[HSE06+SOC] AlAs0.1875Sb0.8125/In0.375Ga0.625As0.8125Sb0.1875 on GaSb(001): conduction band discontinuity ΔE_c (positive if higher in In0.375Ga0.625As0.8125Sb0.1875) = -1.119 eV, valence band discontinuity ΔE_v (positive if higher in AlAs0.1875Sb0.8125) = -0.236 eV, computed band gap E_g of AlAs0.1875Sb0.8125 = 1.441 eV, computed band gap E_g of In0.375Ga0.625As0.8125Sb0.1875 = 0.085 eV
[r2SCAN+rVV10] rhombohedral Al2O3(01-12) deposited on SiO2(001) [P41212]: shortest film–substrate distance = 1.68 Å, interfacial dipole = -2.01 eV
[r2SCAN+rVV10] Cl6 Ir1 Rb1 Sr1 [#149]: E above hull = 84 meV/atom, cohesion energy = 3.79 eV atom⁻¹, density = 3.42 g/cm3, SOC-corrected formation energy = -1.772 eV atom⁻¹
[r2SCAN+SOC] MnFe5 [Cm]: spin magnetization = 2.72 T
[r2SCAN+rVV10] Li3 Np1 Pb2 Se6 [#12]: mean atoms-in-molecules (AIM) basin volume for Li = 4.1 Å³, mean atoms-in-molecules (AIM) basin volume for Pb = 23.8 Å³, mean atoms-in-molecules (AIM) basin volume for Np = 20.1 Å³, mean atoms-in-molecules (AIM) basin volume for Se = 34.4 Å³
[TM] Ga1 Pt6 Ta1 [#123]: formation energy = -0.6 eV atom⁻¹
[WC] Ag2 Au4 Y1 [#139]: computed energy gap = 0.0 eV
[r2SCAN] Ag2 Ba2 Na1 [#127]: Im ε_inter at ħω = 0.5 eV = 54, Im ε_inter at ħω = 0.75 eV = 30, Im ε_inter at ħω = 1 eV = 29, Im ε_inter at ħω = 1.25 eV = 21, Im ε_inter at ħω = 1.5 eV = 13, Im ε_inter at ħω = 2 eV = 6.6
[r2SCAN] ScZrFeIr [F-43m]: CIELAB lightness L* = 76, a* (CIELAB colour) = 0.00, CIELAB yellow-blue coordinate b* = 1, metric chroma C*_ab = 1
[r2SCAN+rVV10] Cs4 Fe1 Se4 [#137]: V_zz at the Se nucleus = 19.2 ×10²¹ V/m², quadrupole asymmetry parameter for selenium = 0.42
[PBEsol] Ga3 Pu1 [#194], Al_Ga defect, 1/18 substitution (remark: not the ground state): average DOS within approximately ±0.4 eV of the Fermi level = 1.789 states/eV per atom, electron spin polarization in an energy window around E_F = 75.55 %, net μ_spin per cell = 32.03 μB, maximum atom-resolved spin moment = 4.822 μB
[PBEsol] In2 La1 N5 Sc2 [#44]: lowest q = 0 optical phonon frequency ν_opt (minus sign if imaginary) = -199.7 cm⁻¹